DFT results

With r2SCAN+rVV10 with HSE06 band edges, we obtain for lead fluoride (110) on an aluminum arsenide (110) substrate a VBM of the film relative to the substrate of -3.00 eV and a CBM of the film relative to the substrate of 0.450 eV. Calculations on Al3BN2P2 in P-4m2 with AM05 yield a volume per atom of 12.8 Å³/atom. With r2SCAN meta-GGA, we obtain for AgTiWO6 in C2/c an E_above_hull of 69 meV per atom, an atomization energy per atom of 5.73 eV atom⁻¹, a density of 6.66 g/cm3 and a ΔE_f with SOC of -2.104 eV atom⁻¹. With r2SCAN meta-GGA, we obtain for CuNbO3 in Pnma a magnitude of the Nb quadrupole coupling constant of 24.5 MHz and a position of the highest-frequency peak in the niobium NQR spectrum of 3.96 MHz. Calculations on PaPd6In in P4/mmm with r2SCAN meta-GGA yield a partial DOS of Pa 6d states at E_F per eV and Pa atom of 0.10, a partial DOS of Pa 5f states at E_F per eV and Pa atom of 0.35, a partial DOS of Pd 4d states at E_F per eV and Pd atom of 0.041, a partial DOS of In 5s states at E_F per eV and In atom of 0.023 and a partial DOS of In 5p states at E_F per eV and In atom of 0.27. With r2SCAN meta-GGA, we obtain for MgRh2B2 in I4/mmm a modulus of rigidity (G) of 92.8 GPa, a Young's modulus E of 242 GPa, a Poisson coefficient of 0.30, a density of 7.21 g/cm3, a bulk modulus (K) of 202 GPa and an elastic anisotropy index Aᵁ of 0.84. Calculations on Zr2SiSb3 in P-4m2 with DFT (PBEsol) yield a bulk modulus B of 105 GPa. With r2SCAN + SOC, we obtain for hole transport in ordered BaTe0.2Se0.8 in Immm a 300 K Seebeck coefficient when doped to 1e+18 carriers per cubic centimeter of 499 μV K⁻¹, a 300 K Seebeck coefficient when doped to 1e+19 carriers per cubic centimeter of 309 μV K⁻¹, a 300 K Seebeck coefficient when doped to 1e+20 carriers per cubic centimeter of 158 μV K⁻¹ and a 300 K Seebeck coefficient when doped to 1e+21 carriers per cubic centimeter of 59 μV K⁻¹.